DFT results

DFT-r2SCAN gives LuMoN3 (Ama2) a density of 7.420 g/cm³, a mean distance to the nearest neighbour of 1.927 Å, a lattice constant a of 3.672 Å, a lattice constant b of 14.45 Å, a lattice constant c of 5.279 Å and a mean distance from the Lu site to its 6 nearest neighbours of 2.346 Å. DFT-HSE06 predicts that a neutral aluminum vacancy defect (Vac_Al) in hexagonal AlPdTi (P6₃/mmc, #194) (36-atom supercell, elemental reference states) (remark: doubtful: it includes the strain energy of another functional's geometry) has a formation energy of 2.29 eV. r2SCAN+rVV10 gives monoclinic La₆As₅F (C2/m, #12) an interband ε2 (3 eV) of 6.7 and an interband ε2 (5 eV) of 6.7. r2SCAN+rVV10 gives monoclinic ScTe₂ (C2/m, #12) an elastic constant (C44) of 33.8 GPa, an elastic constant (C55) of 31.3 GPa, an elastic constant (C66) of 16.8 GPa, an elastic constant (C15) of -1.9 GPa, an elastic constant (C25) of 5.6 GPa and an elastic constant (C35) of 8.1 GPa.